Calculated properties

At the r2SCAN meta-GGA level, HgSnS2 [P3m1, no. 156] (remark: doubtful: it relaxed to a cell whose proportions differ from the given one's by over 8%) shows a conventional cell volume of 112.3 Å³ and a number of formula units Z of 1. According to r2SCAN+D3(BJ), cinnabar (mercuric sulfide) [P3221, no. 154] has a conventional cell volume (6 atoms) of 144.9 Å³.